Simulation summary

LDA gives CdHgZn3Se5 [R3m] a cell volume V (hexagonal axes, 30 atoms) of 732.1 Å³.
PET-OMat-S (machine-learned potential) gives Cr2CN [P4/mmm] a cell volume V (4 atoms) of 34.80 Å³.
PBE gives KInF4 [I-4m2] a cell volume V (Z = 2) of 217.6 Å³.
r²SCAN gives Fe3Co4Pd3 [P3m1] a cell volume V (10 atoms) of 126.4 Å³.
PET-OMat-S (machine-learned potential) predicts that ZrV2C3 [I4/mmm] has a cell volume V of 125.9 Å³, a number of atoms in the cell of 12 and a volume per atom of 10.49 Å³.
vdW-DF-cx gives InGaS2Te [Cc] a cell volume V of 546.1 Å³ and a number of atoms in the cell of 20.
Stillinger-Weber (force field) predicts that Zn4S3Te [Cm] has a cell volume V (16 atoms) of 355.2 Å³.
SevenNet-0 (machine-learned potential) gives Ag2TaNbO6 [R3] a cell volume V (hexagonal axes) of 380.9 Å³ and a number of formula units Z of 3.
PBEsol gives Al3InN4 [Pm-3m] a cell volume V of 76.89 Å³ and a number of formula units Z of 1.
LDA predicts that HfWO5 [I4mm] has a cell volume V of 261.5 Å³, a number of formula units Z of 2 and a volume per atom of 18.68 Å³.
r²SCAN predicts that RbO3Cl [R3m] has a cell volume V (hexagonal axes) of 256.8 Å³ and a number of formula units Z of 3.
r²SCAN gives Mg2Pt2Zn [Immm] a cell volume V of 170.2 Å³ and a number of formula units Z of 2.
r²SCAN+rVV10 predicts that rhombohedral BaTiO3 [R3m] has a cell volume V (hexagonal axes, Z = 3) of 192.6 Å³.
r²SCAN+U gives Rb2Li3Mn3O8 [F222] a cell volume V of 1221 Å³ and a number of formula units Z of 4.
r²SCAN predicts that K3Zn4F12 [Im-3m] has a cell volume V of 507.3 Å³ and a number of atoms in the cell of 38.
r²SCAN+rVV10 predicts that CeHCl2 [P63/mmc] has a cell volume V (Z = 2) of 175.3 Å³.
r²SCAN+rVV10 gives Tl3LaS3 [P21/m] a cell volume V (14 atoms) of 431.8 Å³ and a volume per atom of 30.84 Å³.
r²SCAN gives Ag2AlGaS2Te2 [C2] a cell volume V of 410.1 Å³ and a number of formula units Z of 2.
r²SCAN predicts that Cs2Gd5Au2As5 [I4/mmm] has a cell volume V of 817.3 Å³, a number of formula units Z of 2 and a volume per atom of 29.19 Å³.
r²SCAN predicts that YScNb3C4 [Cm] has a cell volume V of 244.4 Å³, a number of atoms in the cell of 18 and a volume per atom of 13.58 Å³.
SCAN+rVV10 gives Al2Sn4O11 [P-1] a cell volume V (17 atoms) of 210.9 Å³.
SCAN gives Cs2BeO2 [I4/mmm] a cell volume V (10 atoms) of 242.8 Å³.
r²SCAN gives Bi5Nb2O12 [C2/m] a cell volume V (Z = 2) of 568.1 Å³.
HSE06 predicts that CaGe2O5 [P-1] has a cell volume V of 182.9 Å³ and a number of atoms in the cell of 16.